Simulation summary

According to DFT (PBE), Sc2AlN3 (space group I4/mmm) (remark: doubtful: it includes the strain energy of another functional's geometry) has a formation energy per atom of -1.55 eV per atom.
According to r2SCAN meta-GGA, cubic LiRaF3 (space group Pm-3m) (remark: without LO-TO splitting) has a top zone-centre optical mode of 340 1/cm.
At the PET-MAD-S 1.6 (machine-learned potential) level, α-titanium (space group P6_3/mmc) shows a lowest Γ-point phonon frequency excluding acoustic modes (imaginary reported as negative) of 118.2 1/cm.
According to r2SCAN meta-GGA, triclinic RbSiHF6 (space group P1) has a magnetization M of 0.00 Bohr magnetons per atom.
At the r2SCAN+rVV10 level, orthorhombic ytterbium(II) chloride (space group Pnnm) shows a formation energy per atom of -2.67 eV per atom. Experiment gives YbCl2 (Pbca) a formation enthalpy of -191.1 kcal/mol (298 K).
According to DFT (PBE), an Au(Pt) center in triclinic Ir7Pt (space group P-1) (on 1 of 4 sublattice sites) has a D(E) averaged from about 0.4 eV below to about 0.4 eV above E_F of 1.089 states/eV per atom.
At the r2SCAN meta-GGA level, orthorhombic Tb3Ni2Cd3 (space group Amm2) (remark: 4f moments left out) shows a magnetization M of 0.00 Bohr magnetons per atom.
According to r2SCAN meta-GGA, Li6Zr4S11 (space group C2/m) has a mass per unit volume of 3.20 g/cm³, a decomposition energy (negative if stable) of 23 meV atom⁻¹ and a cohesion energy of 4.80 eV per atom.
According to DFT (PBE), CuAl2-type CrSb2 (space group I4/mcm) has a mass per unit volume of 7.98 g/cm³, a decomposition energy (negative if stable) of 155 meV atom⁻¹, a cohesion energy of 3.01 eV per atom and a DOS(E_F) of 0.46 per eV per atom. Experimentally, CrSb2 (loellingite, Pnnm) has a density of 7.24 g/cm³.
According to DFT (PBE), hexagonal V3OsBe3 (space group P6mm) has a magnetization M of 0.00 Bohr magnetons per atom.
According to DFT (PBEsol), wurtzite boron nitride (at 10 GPa) has an elastic stiffness c13 of 78.26 GPa, an elastic stiffness c33 of 1127 GPa, an elastic stiffness c44 of 343.8 GPa, a ν (Hill average) of 0.136, a polycrystalline longitudinal elastic wave velocity v_l of 16.37 km/s and a transverse sound velocity v_t of the polycrystalline aggregate of 10.63 km/s. In experiments on BN (cubic, F-43m) at ambient pressure, the Poisson's ratio is 0.15. In experiments on BN (wurtzite, P63mc) at ambient pressure, the longitudinal speed of sound is 16000 m/s (orientational average, inelastic X-ray scattering) and the transverse speed of sound is 11450 m/s (orientational average, inelastic X-ray scattering).
At the B3LYP level, Zr2N2S (space group P-3m1) (at 4 GPa) shows a calculated lowest direct bandgap of 3.092 eV.